Within r²SCAN, gamma-brass Au$_{5}$Cd$_{8}$ is found to have a distance to the convex hull of 48 meV atom⁻¹, a cohesive energy (E$_{coh}$) of 2.14 eV/atom, a DOS(E$_{F}$) of 0.14 per eV per atom, a γ$_{bare}$ of 4.3 mJ/(mol K²), a mass density of 12.51 g/cm3 and a formation energy E$_{f}$ calculated with spin–orbit coupling (SOC) of -0.166 eV/atom.